DFT results

r²SCAN with spin–orbit coupling gives Nb4Mg2K2O13 (C2/m) a SOC-induced valence-band spin splitting of 0.00 meV, a linear spin-splitting coefficient for holes of 0.00 eV Å, a magnitude of the conduction-band spin splitting of 0.00 meV and a linear spin-splitting coefficient of the conduction band of 0.00 eV Å.
r²SCAN with spin–orbit coupling gives Cd(CH4N2S)2(SCN)2 (P-1) a SOC-induced valence-band spin splitting of 0.00 meV, a linear spin-splitting coefficient for holes of 0.00 eV Å, a magnitude of the conduction-band spin splitting of 0.00 meV and a linear spin-splitting coefficient of the conduction band of 0.00 eV Å.
r²SCAN with spin–orbit coupling predicts that TiGeSe6 (C2/m) has a SOC-induced valence-band spin splitting of 0.00 meV, a linear spin-splitting coefficient for holes of 0.00 eV Å, a magnitude of the conduction-band spin splitting of 0.00 meV and a linear spin-splitting coefficient of the conduction band of 0.00 eV Å.
r²SCAN with spin–orbit coupling gives C7H10AgClN2O4 (P-1) a SOC-induced valence-band spin splitting of 0.00 meV, a linear spin-splitting coefficient for holes of 0.00 eV Å, a magnitude of the conduction-band spin splitting of 0.00 meV and a linear spin-splitting coefficient of the conduction band of 0.00 eV Å.